Computed values

r2SCAN meta-GGA run on Ba3YSb2O9 [P-3m1] finished: volume = 15.1 Å³/atom
r2SCAN meta-GGA run on BeAuScS3 [#156] finished: volume = 19.5 Å³/atom
DFT (PBE) run on Ti3W5Cu6 [P4mm] finished: density = 11.80 g/cm³, cohesive energy = 5.71 eV/atom, states at Fermi level = 0.47 per eV per atom
r2SCAN+rVV10 run on AgZnGaTe3 [C2221] finished: density = 5.88 g/cm³, energy above competing phases = 8 meV/atom, cohesive energy = 2.94 eV/atom
r2SCAN meta-GGA run on ErS [Fm-3m] finished: formation energy = -2.22 eV/atom
DFT (PBEsol) run on GaInBP3 [#156] finished: formation energy = -0.03 eV/atom
PET-OMAD-S (machine-learned potential) run on BPSe4 [I-4] finished: volume = 22.2 Å³/atom
HSE06@PBE run on GeHf2N4 [#11] finished: calculated band gap = 2.80 eV